Calculated properties

When Ni<sub>5</sub>PdCo<sub>3</sub>Fe<sub>3</sub> [Pmm2] (under 16 GPa) is calculated with PBEsol, the cell volume per atom is 10 A^3/atom.
We ran HSE06 on Mg replacing Al (MgAl) in Al<sub>3</sub>ScC<sub>3</sub> [P6<sub>3</sub>/mmc] (crystallographic site 4f, x/a = 1/3, y/b = 2/3, z/c = 0.63) and found that its (1−/0) acceptor level above the valence band is 0.00 eV and its (1−/0) acceptor level below the conduction band is 0.74 eV.
When PdFr<sub>2</sub>Br<sub>6</sub> [Fm-3m] is calculated with r2SCAN+rVV10, the theoretical energy gap is 0.8 eV.
We ran LDA on C<sub>6</sub>H<sub>5</sub>BrN<sub>2</sub> [P-1] (under 4 GPa) (remark: doubtful) and found that its electron effective mass is 1.73 m_e.
When Cu<sub>2</sub>Ba<sub>3</sub>O<sub>4</sub>F<sub>2</sub> [I4/mmm] (temp. 300 K) is calculated with r2SCAN, the κ<sub>L</sub> is 3.6 W/m-K, the lattice thermal conductivity κ<sub>l</sub> in the absence of isotopic disorder is 3.6 W/m-K, the phonon thermal conductivity κ<sub>ph</sub> in grains of size 100 nm is 3.0 W/m-K, the lattice component of thermal diffusivity is 1.5 mm²/s, the constant-volume heat capacity is 2.37 MJ/(m³ K) and the anharmonic phonon line width in % of frequency (heat-capacity-weighted average) is 3.2.
We ran EAM (force field) on Al<sub>2</sub>CuW [P4/mmm] (remark: doubtful: it relaxed to a cell whose proportions differ from the given one's by over 8%) and found that its cell volume per atom is 15 A^3/atom.
When TiZrSbP [P-3m1] is calculated with r2SCAN, the interband contribution to ε<sub>2</sub> at 0.5 eV is 58, the interband contribution to ε<sub>2</sub> at 0.75 eV is 42, the interband contribution to ε<sub>2</sub> at 1 eV is 35, the interband contribution to ε<sub>2</sub> at 1.25 eV is 27, the interband contribution to ε<sub>2</sub> at 1.5 eV is 21 and the interband contribution to ε<sub>2</sub> at 2 eV is 17.
We ran r2SCAN on NbTiZr<sub>2</sub>Si<sub>4</sub> [Pm] and found that its cell volume per atom is 16 A^3/atom.
We ran r2SCAN on Mn3HgTe4 [R3m] (remark: not the ground state) and found that its ρ is 5.495 g/cc, its average nearest-neighbor distance is 2.765 Å, its lattice parameter a is 4.552 Å, its c is 44.25 Å and its mean bond length between the Mn site and its 4 nearest neighbours is 2.765 Å.
When the (001) surface of SnGe3O8 [Immm] (ending in 2 O over SnGe3O4, from the bulk band edges) is calculated with r2SCAN, the surface EA is 5.9 eV.
When MoMgKCl<sub>6</sub> [P-31c] is calculated with r2SCAN+U+rVV10, the J<sub>s</sub> is 0.14 T.
When LiNpO<sub>6</sub>P [P-1] is calculated with r2SCAN+U, the mean net atomic charge of Li from Bader analysis is 0.92 e, the mean net atomic charge of Np from Bader analysis is 2.97 e, the mean net atomic charge of P from Bader analysis is 3.88 e and the mean net atomic charge of O from Bader analysis is -1.29 e.
When IrCu<sub>2</sub>Ba<sub>2</sub>O<sub>6</sub> [C2/m] is calculated with r2SCAN+U, the cell volume per atom is 14 A^3/atom.
When NiSc<sub>6</sub>P<sub>2</sub> [P-62m] is calculated with r2SCAN, the interband contribution to ε<sub>2</sub> at 3 eV is 10 and the interband contribution to ε<sub>2</sub> at 5 eV is 8.5.
We ran r2SCAN on FeP<sub>4</sub> [C222<sub>1</sub>] and found that its VB1–VB2 splitting is 0.36 eV.
We ran r2SCAN on CaBO<sub>3</sub>H [P2<sub>1</sub>] and found that its theoretical direct gap E<sub>g</sub>^dir is 5.33 eV.
We ran HSE06 on Sn<sub>2</sub>CaSr<sub>3</sub>O<sub>8</sub> [Pm] and found that its transverse sound velocity v<sub>t</sub> of the polycrystalline aggregate is 3.254 km s⁻¹ and its Debye temperature Θ<sub>D</sub> from the average sound velocity is 445.0 K.
When InPt<sub>6</sub>As [P4/mmm] is calculated with r2SCAN, the enthalpy of formation is -0.2 eV per atom.
We ran r2SCAN on ZnCuTi<sub>2</sub> [P4/mmm] and found that its interband contribution to ε<sub>2</sub> at 3 eV is 10 and its interband contribution to ε<sub>2</sub> at 5 eV is 9.2.
When Ho2O2(CN2) [P-3m1] is calculated with r2SCAN, the electron occupation of the 5d subshell per holmium atom is 1.2, the occupied Ho 5d band center relative to the valence band maximum is -2.96 eV, the electron occupation of the 2p subshell per carbon atom is 1.9, the occupied C 2p band center relative to the valence band maximum is -4.57 eV, the electron occupation of the 2p subshell per oxygen atom is 4.9 and the occupied O 2p band center relative to the valence band maximum is -2.17 eV.
We ran r2SCAN+rVV10 with HSE06 band edges on the strontium manganite (110) [Pm-3m]/aluminum antimonide (110) [F-43m] interface and found that its valence band offset of the film with respect to the substrate is -1.56 eV and its conduction band offset of the film with respect to the substrate is -1.16 eV.
We ran r2SCAN on NbAlO<sub>4</sub> [P2/c] and found that its enthalpy of formation is -3.1 eV per atom.
When CuRhZrHf [F-43m] is calculated with r2SCAN, the mean net atomic charge of Hf from Bader analysis is 1.48 e, the mean net atomic charge of Zr from Bader analysis is 1.49 e, the mean net atomic charge of Rh from Bader analysis is -2.00 e and the mean net atomic charge of Cu from Bader analysis is -0.97 e.
When Ni<sub>4</sub>MgCa<sub>2</sub>Sb<sub>3</sub> [P-4m2] is calculated with r2SCAN, the calcium 3d density of states at the Fermi energy per eV per calcium atom is 0.35, the nickel 3d density of states at the Fermi energy per eV per nickel atom is 0.59, the antimony 5s density of states at the Fermi energy per eV per antimony atom is 0.029 and the antimony 5p density of states at the Fermi energy per eV per antimony atom is 0.40.